DFT results

Q: What does r²SCAN give for YRh4P2 in #136?
A: The imaginary part of the dielectric constant due to interband transitions at 0.5 eV is 55, the imaginary part of the dielectric constant due to interband transitions at 0.75 eV is 38, the imaginary part of the dielectric constant due to interband transitions at 1 eV is 34, the imaginary part of the dielectric constant due to interband transitions at 1.25 eV is 34, the imaginary part of the dielectric constant due to interband transitions at 1.5 eV is 35 and the imaginary part of the dielectric constant due to interband transitions at 2 eV is 27.

Q: What does r²SCAN give for ZnScGaZrN4 in Pc?
A: The G-modulus is 52 GPa and the Young's modulus is 140 GPa.

Q: What does r2SCAN with HSE06 band edges give for a Co2Si contact on Si(001), with As segregated at the interface (remark: this method failed its lab check)?
A: The φ_Bn is 0.50 eV and the φ_Bp is 0.62 eV.

Q: What does r²SCAN give for PdPtAuAl in #99?
A: The unscreened free-electron (Drude) plasma energy is 6.91 eV, the smallest principal value of unscreened ħω_p is 6.50 eV, the first (lowest) plasmon energy is 22.41 eV, the plasmonic quality factor −ε_1/ε_2 at 633 nm is 0.73, the solar-weighted absorptance of an optically thick sample is 32 % and the visible light transmittance of a 10 nm film is 34 %.